Laboratory data

TaN (hexagonal, P6/mmm, Z = 3) by measurement -> cell volume V 67.89 Å³